First-principles data

compound & symmetry & method & result \\
\hline
Pt₆NiSi & P4/mmm & PBEsol & volume of the unit cell (8 atoms) 113.3 Å³ \\
ZrCaN₂ & R3̄m & M06-SX & volume of the conventional unit cell (hexagonal axes) 160.3 Å³; number of formula units Z 3 \\
rock-salt cerium mononitride & - & LDA & cell volume V (Z = 4) 122.0 Å³ \\
TiHfO4 & I41/a & HSE06 & unit cell volume (24 atoms) 253.9 Å³; volume per atom 10.58 Å³ \\
PtHfGe₂ & P4/nmm & r2SCAN & unit cell volume (8 atoms) 136.3 Å³ \\
Al₂AuAgO₄ & R3̄m & r2SCAN & unit cell volume (hexagonal axes) 265.7 Å³; number of formula units Z 3 \\
CuGaSTe & R3m & PET-MAD-S 1.6 (machine-learned potential) & unit cell volume (hexagonal axes, Z = 3) 274.5 Å³; volume per atom 22.87 Å³ \\
SnHg₃F₆ & P1̄ & r²SCAN+rVV10 & volume of the unit cell (Z = 1) 171.5 Å³ \\
Rh₄Ce₃Si₄ & Immm & r2SCAN & cell volume V (Z = 2) 411.8 Å³; volume per atom 18.72 Å³ \\
CaMgGa2Al & F222 & r²SCAN+SOC & conventional cell volume 416.6 Å³; number of atoms in the cell 20 \\
NpCa₂N₃ & C2/m & r2SCAN & unit cell volume 355.4 Å³; number of formula units Z 4; volume per atom 14.81 Å³ \\
Si3Ge5 & P-43m & PBEsol & unit cell volume 173.0 Å³; number of formula units Z 1 \\
Rb2PoI6 & I4/m & r²SCAN+rVV10 & volume of the conventional unit cell 786.8 Å³; number of atoms in the cell 18; volume per atom 43.71 Å³ \\
LuKO₂ & R3̄m & r2SCAN & unit cell volume (hexagonal axes) 182.5 Å³; number of formula units Z 3 \\
CaB₂ZrO₆ & R3̄c & HISS+SOC & volume of the unit cell (hexagonal axes) 682.1 Å³; number of atoms in the cell 60; volume per atom 11.37 Å³ \\
SrIr2 & P63/mmc & r2SCAN & conventional cell volume (Z = 4) 227.4 Å³ \\